Compound & Symmetry & Case & Method & Result \\
\hline
Hf$_2$B$_3$ & No. 63 & - & G0W0@r²SCAN & G0W0 electron lifetime at 2 eV 14.5 fs; G0W0 electron inelastic scattering length at 2 eV 10.0 nm; G0W0 electron inelastic scattering length at 5 eV 2.2 nm; G0W0 quasiparticle lifetime of holes 2 eV below the Fermi level 8.9 fs; hot-hole inelastic mean free path λ$_h$ at 2 eV from one-shot GW 3.0 nm \\
A15 Nb$_3$Sn & - & start: r²SCAN & G0W0@r²SCAN & G0W0 electron lifetime at 2 eV 8.1 fs; G0W0 electron inelastic scattering length at 2 eV 4.4 nm; G0W0 quasiparticle lifetime of holes 2 eV below the Fermi level 3.7 fs; hot-hole inelastic mean free path λ$_h$ at 2 eV from one-shot GW 0.9 nm; G0W0 electron inelastic scattering length at 5 eV 0.69 nm \\
Ta$_2$AlC MAX phase & No. 194 & - & G0W0@r²SCAN & G0W0 electron lifetime at 2 eV 8.6 fs; G0W0 electron inelastic scattering length at 2 eV 4.1 nm; G0W0 electron inelastic scattering length at 5 eV 0.8 nm; G0W0 quasiparticle lifetime of holes 2 eV below the Fermi level 12.5 fs; hot-hole inelastic mean free path λ$_h$ at 2 eV from one-shot GW 4.6 nm \\
Rh4GaGe3 & R3 & - & G0W0@r²SCAN & G0W0 electron lifetime at 2 eV 7.6 fs; G0W0 electron inelastic scattering length at 2 eV 2.5 nm; G0W0 electron inelastic scattering length at 5 eV 1.5 nm; G0W0 quasiparticle lifetime of holes 2 eV below the Fermi level 4.1 fs; hot-hole inelastic mean free path λ$_h$ at 2 eV from one-shot GW 0.7 nm \\
NiTe$_2$ & No. 62 & start: r²SCAN & G0W0@r²SCAN & G0W0 electron lifetime at 2 eV 4.3 fs; G0W0 electron inelastic scattering length at 2 eV 1.9 nm; G0W0 quasiparticle lifetime of holes 2 eV below the Fermi level 5.8 fs; hot-hole inelastic mean free path λ$_h$ at 2 eV from one-shot GW 0.9 nm; G0W0 electron inelastic scattering length at 5 eV 2.5 nm \\
ScCoSb & No. 216 & - & G0W0@r²SCAN & G0W0 electron lifetime at 2 eV 6.3 fs; G0W0 electron inelastic scattering length at 2 eV 2.0 nm; G0W0 electron inelastic scattering length at 5 eV 1.1 nm; G0W0 quasiparticle lifetime of holes 2 eV below the Fermi level 1.4 fs; hot-hole inelastic mean free path λ$_h$ at 2 eV from one-shot GW 0.1 nm \\
Zr$_4$CN & No. 74 & start: r²SCAN & G0W0@r²SCAN & G0W0 electron lifetime at 2 eV 4.8 fs; G0W0 electron inelastic scattering length at 2 eV 1.6 nm; G0W0 quasiparticle lifetime of holes 2 eV below the Fermi level 3.3 fs; hot-hole inelastic mean free path λ$_h$ at 2 eV from one-shot GW 0.9 nm; G0W0 electron inelastic scattering length at 5 eV 0.4 nm \\
Ta$_4$Ni$_3$ & No. 191 & - & G0W0@r²SCAN & G0W0 electron lifetime at 2 eV 6.4 fs; G0W0 electron inelastic scattering length at 2 eV 1.9 nm; G0W0 electron inelastic scattering length at 5 eV 0.7 nm; G0W0 quasiparticle lifetime of holes 2 eV below the Fermi level 4.8 fs; hot-hole inelastic mean free path λ$_h$ at 2 eV from one-shot GW 0.9 nm \\
Sb4Te5 & P-3m1 & start: r²SCAN & G0W0@r²SCAN & G0W0 electron lifetime at 2 eV 7.0 fs; G0W0 electron inelastic scattering length at 2 eV 5.4 nm; G0W0 quasiparticle lifetime of holes 2 eV below the Fermi level 10.5 fs; hot-hole inelastic mean free path λ$_h$ at 2 eV from one-shot GW 8.6 nm; G0W0 electron inelastic scattering length at 5 eV 2.6 nm \\
Y$_3$Te$_2$ & No. 166 & start: r²SCAN & G0W0@r²SCAN & G0W0 electron lifetime at 2 eV 3.9 fs; G0W0 electron inelastic scattering length at 2 eV 1.23 nm; G0W0 quasiparticle lifetime of holes 2 eV below the Fermi level 1.3 fs; hot-hole inelastic mean free path λ$_h$ at 2 eV from one-shot GW 0.3 nm; G0W0 electron inelastic scattering length at 5 eV 0.5 nm \\